Calculated properties

[MACE-MPA-0+D3(BJ) (machine-learned potential)] tetragonal ordered LiCl0.5I0.5 (space group No. 99): conventional cell volume = 90.78 Å³, number of atoms in the cell = 4
[MACE-MPA-0 (machine-learned potential)] Sc2SnSb (space group Cmcm): conventional cell volume = 394.9 Å³, number of formula units Z = 4, volume per atom = 24.68 Å³
[HSE] GdSc3In2N6 (space group P3m1): conventional cell volume (12 atoms) = 148.3 Å³
[r²SCAN] cubic PdCu4Sb (space group No. 216): conventional cell volume (24 atoms) = 330.9 Å³
[PET-OMAD-S (machine-learned potential)] monoclinic In5AlN6 (space group No. 8): conventional cell volume = 350.1 Å³, number of atoms in the cell = 24
[PET-OMAD-S (machine-learned potential)] SrO (space group P42/mnm): conventional cell volume = 175.9 Å³, number of atoms in the cell = 8, volume per atom = 21.99 Å³
[r²SCAN] TbCuGeH2 (space group P63/mmc): conventional cell volume = 117.9 Å³, number of formula units Z = 2
[r²SCAN] monoclinic ThRuGa2 (space group No. 11): conventional cell volume = 153.8 Å³, number of atoms in the cell = 8
[PET-MAD-S 1.6 (machine-learned potential)] rhombohedral CaMgPH (space group No. 166): conventional cell volume (hexagonal axes) = 445.2 Å³, number of formula units Z = 6
[rev-vdW-DF2] perovskite potassium trifluoromagnesate: conventional cell volume = 64.50 Å³, number of atoms in the cell = 5
[GGA-PBE] GaN (gallium mononitride): conventional cell volume = 48.63 Å³, number of formula units Z = 2
[r²SCAN+rVV10] Ba6Bi2SbP (space group P21/c): conventional cell volume (20 atoms) = 918.0 Å³, volume per atom = 45.90 Å³
[r²SCAN+rVV10] tetragonal YRh2NiB (space group No. 123): conventional cell volume (5 atoms) = 68.77 Å³
[WC] monoclinic RbSnSe2F (space group No. 11): conventional cell volume = 263.9 Å³, number of formula units Z = 2, volume per atom = 26.39 Å³
[r²SCAN] cubic Hf2Rh6C (space group No. 225): conventional cell volume (Z = 4) = 506.7 Å³
[GGA-PBEsol] CaF2 (space group Pmc21): conventional cell volume (6 atoms) = 83.70 Å³
[GGA-PBEsol] GaAl2P3 (space group I-4m2): conventional cell volume (12 atoms) = 244.3 Å³, volume per atom = 20.36 Å³
[r²SCAN+rVV10] rocksalt thorium monoantimonide: conventional cell volume (Z = 4) = 256.2 Å³, volume per atom = 32.02 Å³
[MACE-MPA-0 (machine-learned potential)] orthorhombic ZrHf2O (space group No. 65): conventional cell volume (Z = 2) = 138.3 Å³
[HSE] CaLaPt2Si4 (space group Amm2): conventional cell volume (Z = 2) = 305.2 Å³
[SCAN] tetragonal CaMgCu (space group No. 107): conventional cell volume (Z = 2) = 132.0 Å³, volume per atom = 22.00 Å³
[PBE+U] trigonal Sr5V3Fe2O15 (space group No. 164): conventional cell volume (25 atoms) = 310.2 Å³
[PBEsol+D3] zincblende beryllium selenide (space group No. 216): conventional cell volume = 133.2 Å³, number of formula units Z = 4
[r²SCAN] orthorhombic CdZnSbAs (space group No. 19): conventional cell volume = 386.6 Å³, number of formula units Z = 4, volume per atom = 24.16 Å³